compound, space group, functional, reflectance (450 nm) [%], reflectance (550 nm) [%], reflectance (633 nm) [%], reflectance (650 nm) [%]
Pt2Sn2Sr, P21/m, r²SCAN, 53, 64, 68, 68
Ba2ZnBi6, C2/m, r2SCAN+rVV10, 60, 65, 66, 66
Sc4NiPt3, Pmmm, r²SCAN, 23, 48, 56, 58
NiPdSe, Pnma, r²SCAN, 45, 52, 57, 58
Al4Ni2Sc3, P-6, r²SCAN, 51, 57, 58, 58
Y2AuZn, P4/mmm, r²SCAN, 42, 45, 51, 53
CsCl-type LaTl, -, r²SCAN, 53, 63, 63, 63
AuMg4Pt2, R-3m, r²SCAN, 63, 66, 71, 72
CrMnTiV, P4mm, r²SCAN, 50, 46, 45, 46
Al3LuNi2, P6/mmm, r²SCAN, 41, 47, 46, 48
InIr2Zn, P4/mmm, r²SCAN, 47, 50, 50, 50
AlMg14O16Zn, Pmmm, r²SCAN, 4, 3, 19, 20
Ba2Pt3Si4Zn, P-4m2, r²SCAN, 45, 54, 58, 57
AgAu4Sb, Cmmm, r²SCAN, 64, 70, 68, 68
Pd4Sc5Si6, Immm, r²SCAN, 49, 50, 49, 49
Au2SnZn2, I4/mmm, r²SCAN, 73, 73, 74, 75